Calculated properties

Sr<sub>2</sub>MnF<sub>6</sub> (P4<sub>2</sub>/mnm, tetragonal) | r2SCAN+U | CBM effective mass 0.56 m_e
Ta<sub>2</sub>PdS<sub>6</sub> (C2/m, monoclinic), vacancy on the palladium sublattice, in the growth that favours it most | r2SCAN+rVV10 with HSE06 band edges (remark: further charges may be stable) | E<sub>form</sub> (E<sub>F</sub> at midgap) 1.31 eV